Q: What does DFT-PBEsol give for Al₅N₃PSb (R3m)?
A: The cell volume V (hexagonal axes) is 439.4 Å³ and the number of formula units Z is 3.

Task: estimate the DFT-PBEsol result for EuZn₂Sn₂ (P4/nmm).
Answer: cell volume V 228.1 Å³ and number of atoms in the cell 10

Task: estimate the DFT-r2SCAN result for YC (C2/m).
Answer: cell volume V 290.1 Å³ and number of formula units Z 8

Task: estimate the DFT-PBEsol result for zircon-type yttrium orthoarsenate (I4₁/amd).
Answer: cell volume V (24 atoms) 314.3 Å³

Task: estimate the r2SCAN+rVV10 result for HfZrS₄ (P2/m).
Answer: cell volume V 274.5 Å³ and number of formula units Z 2

Q: What does EAM (force field) give for hcp aluminium (P6₃/mmc)?
A: The cell volume V is 33.97 Å³ and the number of atoms in the cell is 2.

Q: What does DFT-r2SCAN give for Li2HfS3 (C2/c)?
A: The cell volume V is 421.4 Å³ and the number of atoms in the cell is 24.

Q: What does DFT-r2SCAN give for RbCuC₂ (P4₂/mmc)?
A: The cell volume V (Z = 2) is 199.4 Å³.

Task: estimate the DFT-PBEsol result for Ti₂HfMoC₄ (P2/m).
Answer: cell volume V 83.80 Å³ and number of formula units Z 1

Task: estimate the SevenNet-l3i5 (machine-learned potential) result for MgYNi₂P₂ (P3̄m1).
Answer: cell volume V 95.58 Å³ and number of atoms in the cell 6

Task: estimate the SevenNet-l3i5 (machine-learned potential) result for KNaTa2S6 (P4/mmm).
Answer: cell volume V 226.9 Å³ and number of formula units Z 1

Q: What does DFT-PBE give for PdNiBi₂ (P3̄m1)?
A: The cell volume V (4 atoms) is 86.40 Å³ and the volume per atom is 21.60 Å³.

Q: What does r2SCAN+rVV10 give for CsBiSb (C2/m)?
A: The cell volume V is 496.9 Å³ and the number of atoms in the cell is 12.

Task: estimate the TM result for SrCoZnGa₂ (P4/mmm).
Answer: cell volume V (5 atoms) 96.39 Å³

Q: What does r2SCAN+rVV10 give for Li₄Ce₃Ge₄ (Immm)?
A: The cell volume V (22 atoms) is 444.6 Å³.

Task: estimate the DFT-PBE result for Cr3NiAl2C (Fd-3m).
Answer: cell volume V (Z = 16) 1275 Å³ and volume per atom 11.38 Å³